Calculated properties

ordered Ba0.5Ca0.5GaSi in P63/mmc
functional: r2SCAN
E_f: -0.54 eV/atom

(10-12)-oriented Hf3Ti2Ge3 surface in P63/mcm
functional: r2SCAN
specific surface energy: 2.12 J m-2